First-principles data

- praseodymium cobalt platinum oxide Pr2CoPtO6 [P21/c, monoclinic]: r²SCAN+U stiffness coefficient c11 233 GPa, stiffness coefficient c12 155 GPa, stiffness coefficient c13 137 GPa, stiffness coefficient c22 214 GPa, stiffness coefficient c23 147 GPa, stiffness coefficient c33 259 GPa
- titanium tin sulfide TiSnS4 [P2221, orthorhombic]: evGW0@r²SCAN calculated largest energy gap near the Fermi level 3.067 eV, calculated gap between the highest occupied and lowest unoccupied levels 3.067 eV
- strontium tantalum oxide Sr2Ta2O7 [C2/m, monoclinic]: r²SCAN modulus of rigidity 25.2 GPa, Young's modulus E 69.1 GPa, Poisson ratio (ν) 0.37, volumetric mass density 5.50 g cm⁻³, bulk modulus under hydrostatic loading 87.5 GPa, universal elastic anisotropy index 1.8
- titanium vanadium aluminum nitride Ti5V3Al2N6 [P3m1, trigonal], Hf replacing Ti (site 3 of 5), Hf doping level: 5%: r²SCAN a-axis lattice constant 2.965 Å, cell parameter along the c axis 22.96 Å, average distance from the dopant site to its 3 nearest neighbors 2.155 Å, per-atom volume change ΔV/V_0 0.693 %
- K3LiMo2O8 [P-3m1]: r²SCAN hole eff. mass (ab plane) 3.5 m_e, hole effective mass along the c axis 16 m_e
- Tl2MoCl6 [I4/mmm]: r²SCAN+U+rVV10 mean Bader basin volume V_Bader of Tl 29.6 Å³, mean Bader basin volume V_Bader of Mo 12.1 Å³, mean Bader basin volume V_Bader of Cl 27.2 Å³
- cubic Y2O3 [Ia-3, cubic], Ge replacing Y, 8a position with (x, y, z) = (0, 0, 0): HSE (1+/1-) charge transition level above the VBM 3.53 eV, (1+/1-) charge transition level below the CBM 2.12 eV
- ZnCoO2 [P3m1]: r²SCAN+U maximum local magnetic moment 2.47 Bohr magnetons, magnetization 0.00 T, energy change from FM to the most stable non-FM ordering -46 meV per magnetic atom
- PbCdSn2Se4 [P2/m], +0.75% uniaxial strain along [100]: r²SCAN+SOC cell volume per atom 27 Å3/atom
- La2IrPdAs2O2 [P-4m2]: r²SCAN spectral position of the reflectivity minimum 720 nm, R_min at the reflectivity dip 11 %
- NbTeSe [P21/m, monoclinic]: r²SCAN+D4 sliding energy barrier 2.62 meV/Å^2, energy barrier for interlayer sliding at the more resistant gap if two exist 2.62 meV/Å^2
- Ge2Si5C [P3m1, trigonal], P = 6 GPa: GFN1-xTB (tight binding) cell volume per atom 19 Å3/atom
- Sr10Cu5W2Mo3O30 [P-1, triclinic]: r²SCAN calculated energy gap including spin-orbit interaction 1.05 eV
- cesium lithium lead selenide CsLiPbSe2 [C2/m, monoclinic]: r²SCAN+rVV10 nearest-neighbour Li–Se distance 2.57 Å, nearest-neighbour Pb–Se distance 2.74 Å, nearest-neighbour Cs–Se distance 3.57 Å
- CsAgGeF6 [P312, trigonal]: r²SCAN hole eff. mass (ab plane) 32 m_e
- yttrium nickel silicide Y2Ni3Si2 [C2/m, monoclinic]: r²SCAN real permittivity ε′ at 633 nm -2.3, dielectric loss factor ε″ at 633 nm wavelength 17